DFT (PBEsol) gives BaPtCu4 (space group P-6m2) a lowest zone-center optical phonon frequency (negative if imaginary) of 67.64 cm^-1, an e-ph resistivity at 300 K (I ∥ ab) of 22.33 micro-ohm cm, a phonon-limited resistivity along the c axis at 300 K of 13.55 micro-ohm cm, an electron-phonon coupling parameter of 0.210 and a mean free path of electrons at 300 K of 12.71 nm.
r2SCAN+rVV10 gives C$_{12}$H$_{8}$Cl$_{2}$N$_{2}$Pb (space group C2/c) a stiffness coefficient c$_{46}$ of -0.7 GPa.
r2SCAN meta-GGA predicts that Ba$_{2}$VMoO$_{6}$ (space group Fm$\bar{3}$m) has an incompressibility of 149 GPa.
revPBE0 predicts that magnesium indium selenide (space group P$\bar{4}$2m) has a theoretical minimum vertical band gap of 2.751 eV.